Computed values

rMS-RPBEl predicts that hexagonal Ba3As2Bi (P-62m) has a formation energy of -1.05 eV/atom.

optB88-vdW predicts that tetragonal Ag5PdSn2 (I4/mmm) (remark: doubtful: it includes the strain energy of another functional's geometry) has a formation energy of -0.03 eV/atom.

DFT-HSE06 gives cubic TiNb3C4 (Pm-3m) a formation energy of -0.78 eV/atom.

r2SCAN+rVV10 gives CsCeAuTe3 (Cmcm) a formation energy of -1.15 eV/atom.

r2SCAN+rVV10 predicts that monoclinic K2CuIn3Se6 (C2/c) has a formation energy of -0.91 eV/atom.

r2SCAN+rVV10 gives orthorhombic Zn2GeO4 (Pbam) a formation energy of -1.74 eV/atom.

WC predicts that trigonal ZrTa5C3Ge3 (P3m1) (remark: doubtful: it includes the strain energy of another functional's geometry) has a formation energy of 0.13 eV/atom.

DFT-r2SCAN predicts that monoclinic Bi2O(PO4) (C2/c) has a formation energy of -1.77 eV/atom.

DFT-r2SCAN gives orthorhombic BaLaCuSi3 (Fmmm) a formation energy of -0.60 eV/atom.

DFT-r2SCAN gives LaPdSe (P4/nmm) a formation energy of -1.48 eV/atom.

revPBE gives α-VIr (Cmmm) a formation energy of -0.53 eV/atom.

r2SCAN+rVV10 gives monoclinic CaBi3S6 (P2_1/m) a formation energy of -0.74 eV/atom.